Crystal & Symmetry & Case & Theory & Remark & Result \\
\hline
ZnSc2Hf3 & P4/mmm & - & HSE06 hybrid DFT & - & average volume per atom 22 Å³ per atom \\
SnMo2Ti & Ama2 & - & r2SCAN meta-GGA & - & theoretical Eg (with SOC) 0.00 eV \\
Ag3Pd2 & P21/m & - & r2SCAN meta-GGA & - & partial DOS of Pd 4d states at EF per eV and Pd atom 0.58; partial DOS of Ag 4d states at EF per eV and Ag atom 0.043 \\
Ag3MgSr2 & Fmmm & - & r2SCAN meta-GGA & - & average Bader volume per Sr atom 21.7 Å³; average Bader volume per Mg atom 15.6 Å³; average Bader volume per Ag atom 36.3 Å³ \\
BiCa2F & P21/c & Ca vacancy (V(Ca)), 4e site, x = 0.04, y = 0.24, z = 0.38, in the growth limit that most favours the defect & r2SCAN+rVV10 with HSE06 band edges & further charges may be stable & ΔEf(q = -1) with the Fermi energy at the VBM 2.17 eV; ΔEf(q = -2) with the Fermi energy at the VBM 2.50 eV \\
In0.375Al0.625As0.875P0.125/Ga0.6875In0.3125As heterojunction (substrate: GaAs(001)) & - & - & HSE06 with spin–orbit coupling & - & CBM of Ga0.6875In0.3125As relative to In0.375Al0.625As0.875P0.125 -0.510 eV; VBM of In0.375Al0.625As0.875P0.125 relative to Ga0.6875In0.3125As -0.372 eV; theoretical bandgap of In0.375Al0.625As0.875P0.125 1.760 eV; theoretical bandgap of Ga0.6875In0.3125As 0.878 eV \\
GaPt4La2Ge3 & P-4m2 & - & r2SCAN meta-GGA & - & Vzz at the La nucleus 3.70 ×10²¹ V/m²; EFG asymmetry parameter η at the La site 0.58; abs(CQ) for La 18.4 MHz; max. NQR freq. (La) 3.81 MHz; Vzz at the Ga nucleus -4.62 ×10²¹ V/m²; EFG asymmetry parameter η at the Ga site 0.00 \\
Ga3AlRb4Si2Ge2 & Imm2 & +2.4% [001] uniaxial strain & PET-MAD-S 1.6+D3(BJ) (machine-learned potential) & - & strain energy 4.957 meV atom⁻¹; uniaxial stress (+ tensile, − compressive) 2.219 GPa \\
Ga2Ni3IrCo2 & P-4m2 & (001)-plane biaxial strain: +1.5%, cell clamped out of plane & PBEsol+DMFT & - & largest local d moment surviving at long times in the paramagnet 1.362 Bohr magnetons; largest unscreened (instantaneous) d-shell local moment 1.773 Bohr magnetons; effective mass enhancement 3.117 \\
Al3Ni2Ru & P4/mmm & - & HSE06 hybrid DFT & - & bulk modulus B0 186 GPa \\
ScHf2Ag & Pmma & - & r2SCAN meta-GGA & - & Vzz at the Sc nucleus -2.31 ×10²¹ V/m²; EFG asymmetry parameter η at the Sc site 0.48; abs(CQ) for Sc 12.3 MHz; max. NQR freq. (Sc) 2.57 MHz; Vzz at the Ag nucleus -1.06 ×10²¹ V/m²; EFG asymmetry parameter η at the Ag site 0.55 \\
Sn3CuO4 & Amm2 & - & rVV10 & - & lowest q = 0 optical phonon frequency ν_opt (minus sign if imaginary) 64.42 1/cm \\
Ru2MgBa3O9 & P-3m1 & - & r2SCAN shifted to the HSE06 gap & - & theoretical onset energy in excess of the band gap Eg 0.30 eV; direct absorption onset at α = 10 μm⁻¹ 2.92 eV; direct optical absorption coefficient α at λ = 589 nm 0.00 per μm; ideal solar cell efficiency η (thickness L = 0.5 μm, direct absorption) 7.3 % \\
Nb3TaHf2N6 & P3m1 & Pb-for-Hf substitution (Pb(Hf)) (site 1 of 2), 1-in-8 replacement & r2SCAN+rVV10 & doubtful: the average over energy may be far from the value at the Fermi level itself, and can even change the other way & density of states within about 0.4 eV of the Fermi energy 0.271 states/eV per atom \\
GaCd2AgTe4 & I-42m & - & GW (G0W0 from r2SCAN) & - & theoretical min. direct gap 1.63 eV; VBM quasiparticle weight Z 0.77; quasiparticle weight at the conduction band minimum 0.79; theoretical Eg (with SOC) 1.43 eV; theoretical minimum direct band gap with spin-orbit coupling 1.43 eV \\
FeMnYGe2 & I-4m2 & - & r2SCAN meta-GGA & - & magnetic moment 0.0 Bohr magnetons per atom \\